Cu$_{2}$La$_{2}$O$_{2}$SSe (P4mm, #99) / r2SCAN (remark: signs depend on the cell's orientation) / linear EO (Pockels) coefficient r$_{51}$ 1.64 pm/V / linear EO (Pockels) coefficient r$_{33}$ 0.73 pm/V / linear EO (Pockels) coefficient r$_{13}$ 0.05 pm/V
CaGe$_{2}$Sr (Pmc2$_{1}$, #26) / r2SCAN / Ge 4s PDOS per atom integrated over occupied states 1.6 / germanium 4s band centre (filled states only, Fermi level at zero) -8.61 eV / Ge 4p PDOS per atom integrated over occupied states 3.6 / germanium 4p band centre (filled states only, Fermi level at zero) -2.51 eV
Rb2N2Te (C2/c) / r2SCAN+rVV10 shifted to the HSE06 gap / computed blueshift of the absorption onset from the bandgap 0.15 eV / direct optical absorption onset E$_{onset}$ at 10 μm⁻¹ 2.81 eV / α$_{dir}$(589 nm) 0.00 per μm / ideal PCE at 0.5 μm absorber thickness (direct transitions only) 7.0 %
MgPTe$_{3}$ (C2/m, #12), calculated at 300 K / r2SCAN+rVV10 / upper cut-off frequency enclosing 50% of the integrated spectral thermal conductivity κ(ω) for 100 nm grains 36 cm⁻¹ / upper cut-off frequency enclosing 90% of the integrated spectral thermal conductivity κ(ω) for 100 nm grains 75 cm⁻¹
GdLa$_{7}$O$_{12}$ (I2$_{1}$2$_{1}$2$_{1}$, #24), (101) surface plane, top layer O, then La$_{3}$O$_{3}$, from the bulk band edges / r2SCAN / surface IP 4.42 eV
CuInCr4S8 (F-43m) / r2SCAN / enthalpy of formation -0.98 eV atom⁻¹
Mo$_{2}$S$_{8}$Ti (P-3m1, #164), at 2 GPa / r2SCAN+D3(BJ) / lattice parameter along the a axis 7.035 angstrom / c 5.622 angstrom / volumetric mass density 3.420 g/cm^3 / avg. NN distance r$_{NN}$ 2.183 angstrom / minimum first-shell coordination distance d$_{min}$ of Ti 2.377 angstrom / longest Ti–neighbour distance in the first coordination sphere 2.377 angstrom
AuGePd$_{2}$Sr (P4/nmm, #129) / r2SCAN / reflectivity (450 nm) 51 % / reflectivity (550 nm) 55 % / reflectivity (633 nm) 59 % / reflectivity (650 nm) 59 %
Ba2Rh3O9 (I23) / r2SCAN / Ba 5p PDOS per atom integrated over occupied states 5.9 / barium 5p band centre (filled states only, Fermi level at zero) -11.27 eV / Rh 4d PDOS per atom integrated over occupied states 6.8 / rhodium 4d band centre (filled states only, Fermi level at zero) -3.80 eV / O 2p PDOS per atom integrated over occupied states 4.9 / oxygen 2p band centre (filled states only, Fermi level at zero) -3.35 eV
Ba2ZrSe4 (P21/m) / r2SCAN+rVV10 shifted to the HSE06 gap / refractive index extrapolated to infinite wavelength 2.36 / high-frequency relative permittivity 5.57 / index of refraction n for 589 nm light 2.53 / long-wavelength birefringence 0.031 / Δn at 589 nm 0.040 / ν$_{d}$ 9.5
O$_{5}$S$_{2}$Tb$_{2}$Ti$_{2}$ (I4/mmm, #139), (001) surface plane, top layer S, then Tb, from the bulk band edges / HSE06 (remark: 4f levels left out) / surface electron affinity (EA) 4.94 eV
KPZn (P6$_{3}$/mmc, #194) / HSE06 with spin-orbit coupling where it matters, at 300 K / electron density-of-states effective mass (HSE06) 0.21 m0
C$_{4}$GeHfTi$_{2}$ (P3m1, #156) / optB88-vdW (remark: doubtful: it includes the strain energy of another functional's geometry) / enthalpy of formation -0.17 eV atom⁻¹
Ag$_{2}$S$_{4}$SbSn (Pmn2$_{1}$, #31) / r2SCAN+rVV10 / N(E$_{F}$) with SOC 0.43 per eV per atom
F$_{6}$SiV (R-3, #148) / r2SCAN+U / slope of ω(P) for the highest-energy phonon 6.2 cm-1/GPa / mode Grüneisen parameter of the highest-frequency phonon 0.27 / min. Grüneisen γ (modes ≥ 50 cm-1) 0.02 / B 30 GPa
TlBrCl (Fmm2) / r2SCAN+rVV10 / enthalpy of formation -0.85 eV atom⁻¹
CN$_{2}$NaRb (P2/c, #13) / HSE06 / computed electronic band gap 4.19 eV
IrO$_{6}$SrTe (P312, #149) / r2SCAN and HSE06 / ε$_{s}$ 9.4
NbRu(111) [P4/mmm]/InGaAs$_{2}$(001) [P-4m2] [zincblende (100)] / r2SCAN+rVV10 / shortest distance across the interface 2.43 angstrom / interfacial dipole shift 0.37 eV
AuCaSi (Pmma, #51) / PBEsol / bulk modulus B$_{0}$ 70 GPa
okayamalite (B$_{2}$Ca$_{2}$O$_{7}$Si), N$_{O}$, frac. coords [0.08, 0.18, 0.81], Wyckoff symbol 8f / r2SCAN with HSE06 band edges / ZPL energy for electron capture by the 0 charge state 5.13 eV / Franck–Condon shift for electron capture at charge 0 1.33 eV / average phonon energy for electron capture in charge state 0 95 meV / lower limit of the Huang-Rhys parameter for electron capture at q = 0 14.1 / classical electron capture barrier for charge state 0 2.70 eV / peak emission energy E$_{em}$ for electron capture at charge 0 (if radiative) 3.79 eV
AuMgO$_{2}$ (Cmmm, #65) / r2SCAN / 44 component of the elastic stiffness tensor in Voigt notation 79.2 GPa / 55 component of the elastic stiffness tensor in Voigt notation 21.0 GPa / 66 component of the elastic stiffness tensor in Voigt notation 36.7 GPa
CaLaSe2 (I41/amd), (001) surface, 8.9 Å film / PBEsol (remark: doubtful: the k-mesh, or the interpolation on it, may be too coarse) / DOS within ~0.2 eV of E$_{F}$ 0.316 states/eV per atom
AlCaGa (Pnma, #62) / r2SCAN / ρλ product along the least favorable axis 56.4 ×10⁻¹⁶ Ω m²